Calculated properties

r²SCAN with HSE06 band edges predicts that interstitial H in half-Heusler HfNiSn (F-43m) (in the growth that favours it most) has a formation energy with Fermi level at valence band top (charge +1) of 0.86 eV, a formation energy with Fermi level at valence band top (charge 0) of 1.31 eV and a formation energy with Fermi level at valence band top (charge -1) of 2.28 eV. r²SCAN predicts that the (110) surface of Ca₂Ta₂O₇ (calcium pyrotantalate) (No. 12) (10.9 Å slab) has a calculated smallest direct gap of 4.723 eV. r²SCAN with HSE06 band edges gives a Pm-for-Ca substitution in Ca₃B₂N₄ (No. 58) (on the 2a site, fractional coordinates 0, 0, 0) (remark: further charges may be stable) an emission width at 300 K (hole capture at charge 0) of 0.54 eV. r²SCAN with spin–orbit coupling predicts that free holes in CaTiGeO₅ (No. 15) has a Seebeck coefficient at 900 K (doping 1e+18 per cm³) of 840 μV/K, a Seebeck coefficient at 900 K (doping 1e+19 per cm³) of 642 μV/K, a Seebeck coefficient at 900 K (doping 1e+20 per cm³) of 444 μV/K and a Seebeck coefficient at 900 K (doping 1e+21 per cm³) of 246 μV/K. r²SCAN shifted to the HSE06 gap predicts that Tm₄Zr₃O₁₂ (No. 2) (remark: 4f levels left out) has an onset of direct absorption at 1 per μm of 6.03 eV, a calculated onset above band gap of 0.18 eV, an onset of direct absorption at 10 per μm of 6.34 eV, a direct absorption at 589 nm of 0.00 per μm and an efficiency of an ideal solar cell 0.5 μm thick by direct absorption of 0.0 %. r²SCAN gives Sr₂Au₃Ge (No. 166) (biaxial ε∥ = -1.5%, (0001) plane) a calculated band gap of 0.00 eV. r²SCAN with HSE06 band edges gives GdSi on top of Si (001), with interfacial Ga (remark: this method failed its lab check; 4f levels left out) an electron barrier of 0.44 eV and a hole barrier of 0.68 eV. r²SCAN+rVV10 gives monoclinic Ni₃Sn₄ (001) on an orthorhombic MoO₃ (100) substrate a shortest distance across of 1.86 Å and an interface dipole of -2.20 eV. HSE06 with spin–orbit coupling predicts that electrons in Zn2GaAsO6 (C2/c) has a highest power factor over relaxation time (300 K) of 2.2 ×10¹⁰ W/(m K² s), a highest power factor over relaxation time (600 K) of 6.0 ×10¹⁰ W/(m K² s) and a highest power factor over relaxation time (900 K) of 11 ×10¹⁰ W/(m K² s). r²SCAN gives double perovskite Gd₂ZnTiO₆ a hole mass (along b) of 2.6 m_e, a hole mass (at 7° from a) of 2.9 m_e and a hole mass (at 7° from the normal to the ab plane) of 4.7 m_e. r²SCAN with spin–orbit coupling predicts that electrons in BaAlSiH (P3m1) (remark: The undoped crystal's own electrons and holes change the coefficient by 10 μV/K or more up to 10¹⁸ per cm³ at 900 K, and the second set's often at heavier doping and lower temperature too. Those values hang on the gap, and on giving electrons and holes the same relaxation time. r2SCAN usually makes a gap too narrow. HSE06 gives these bands a gap of 1.18 eV) has a highest power factor over relaxation time (300 K) of 18 ×10¹⁰ W/(m K² s), a highest power factor over relaxation time (600 K) of 42 ×10¹⁰ W/(m K² s) and a highest power factor over relaxation time (900 K) of 70 ×10¹⁰ W/(m K² s). BEEF-vdW predicts that the (010) surface of AgCu5 (Cmmm) (21.9 Å film) (remark: doubtful) has a density of states within about 0.2 eV of the Fermi level of 0.254 states/eV per atom.